crystal; space group; case; method; calculated Eg [eV]
Ni2Mn3Nb(PO4)6; P1; -; hybrid DFT (HSE06); 2.67
CuFeBr₃Cl; P1; -; hybrid DFT (HSE06); 2.08
Tl₂U₃S₈; C2/m; -; r2SCAN+rVV10; 0.00
HgH₂P₄O₁₂; P2₁/c; -; DFT (r2SCAN); 4.06
Co₂ZnGe; P4/mmm; -; AM05; 0.00
Pb₃Sn₂STe₄; R3m; (11-20) surface plane, 4.4 Å film; DFT (r2SCAN); 1.39
Na3AsSe3; P213; -; hybrid DFT (HSE06); 2.83
ZnBeTe₂; P3m1; -; hybrid DFT (HSE06); 2.54